First-principles data

At the r²SCAN+rVV10 level, a film of P4_2/mnm SnO2(101) on C2/c Ta2O5(100) shows a work of separation of 3.20 J/m², a shortest distance across of 2.08 Å and an interface dipole of -0.230 eV.